Computed values

According to r2SCAN+U, monoclinic Co2P5O16 in P2/c has a shear modulus of 41.2 GPa, a Young's modulus E of 97.3 GPa, a Poisson ratio of 0.18, a density of 3.02 g/cm3, a K of 50.7 GPa and a universal anisotropy index A^U of 1.1.
According to r2SCAN+rVV10 with HSE06 band edges, vanadium at the Zn position in monoclinic HgZn2Se3 in Cc (Wyckoff position 4a at (0.0, 0.42, 0.0), chemical potentials most favourable to the defect) (remark: further charges may be stable) has a formation energy at the VBM for charge state +3 of 0.34 eV, a formation energy at the VBM for charge state +2 of 0.07 eV, a formation energy at the VBM for charge state +1 of 0.05 eV and a formation energy at the VBM for charge state 0 of 1.35 eV.
At the DFT-r2SCAN level, hexagonal HfV6Ge6 in P6/mmm shows an E_f of -0.46 eV atom⁻¹.
According to DFT-r2SCAN, monoclinic CaAgPdF6 in C2/c has a shear modulus of 13.2 GPa, a Young's modulus E of 35.8 GPa, a Poisson ratio of 0.36, a density of 4.51 g/cm3, a K of 33.1 GPa and a universal anisotropy index A^U of 1.6.
At the r2SCAN with HSE06 band edges level, a missing H atom in monoclinic KZr(HPO4)(PO4) in P2/c shows an E_ZPL (electron capture, initial charge 0) of 4.56 eV, a lattice reorganization energy λ (e⁻ capture, initial q = 0) of 1.22 eV, a mean phonon energy of the q → q − 1 electron-capture transition with q = 0 of 96 meV, a classical electron capture barrier for charge state 0 of 2.28 eV, an emission maximum assuming radiative electron capture by a center of charge 0 of 3.34 eV and a spectral width of the emission at room temperature (e⁻ capture, initial q = 0) of 0.83 eV.
At the HSEsol level, naldrettite (Pd2Sb) shows a density of states within about 0.4 eV of the Fermi energy of 0.200 states/eV per atom.
At the DFT-r2SCAN level, La2ZnIn8 in P4/mmm shows a N_5d(E_F) of La in states/(eV·La atom) of 0.50, a N_4f(E_F) of La in states/(eV·La atom) of 0.14, a N_3d(E_F) of Zn in states/(eV·Zn atom) of 0.014, a N_5s(E_F) of In in states/(eV·In atom) of 0.088 and a N_5p(E_F) of In in states/(eV·In atom) of 0.30.
At the DFT-r2SCAN level, Ba3AlSn3 in C2/m shows an elastic stiffness constant C11 of 49.6 GPa, an elastic stiffness constant C12 of 18.3 GPa, an elastic stiffness constant C13 of 14.8 GPa, an elastic stiffness constant C22 of 51.8 GPa, an elastic stiffness constant C23 of 18.9 GPa and an elastic stiffness constant C33 of 74.0 GPa.
According to TPSSh, trigonal RbLiCdS2 in P3m1 has an atomic volume of 24.9 Å³ per atom.
At the r2SCAN+rVV10 level, the Sr2TiO4(001)–Os(0001) interface (remark: the interface didn't stay intact; this method failed a lab check: a work of adhesion's change between two substrates) shows an ideal work of separation (W_sep) of 1.07 J m⁻², a min(W_sep, 2γ_metal) of 1.07 J m⁻² and a contact angle of 135 degrees.
According to r2SCAN+U, monoclinic Be2CoCl6 in C2/c has a ΔE to next VB (same spin) of 0.20 eV.
At the DFT-r2SCAN level, monoclinic Sc4FeZn in C2/c shows a plasma frequency of 1.49 eV, a root-mean-square Fermi velocity of 1.61 ×10⁵ m/s, a figure of merit ρ_0λ of 38.2 ×10⁻¹⁶ Ω m², a minimum plasma frequency of 0.91 eV, a largest principal value of ω_p of 1.86 eV and a resistivity scaling figure of merit ρλ for the best axis of 26.0 ×10⁻¹⁶ Ω m².